Computed values

| compound | space group | case | theory | density of states N(E) averaged over approximately E$_F$ ± 0.2 eV [states/eV per atom] |
|---|---|---|---|---|
| V-W compound V$_5$W$_3$ | No. 65 | on the lattice of Ta5W3 | rSCAN | 1.425 |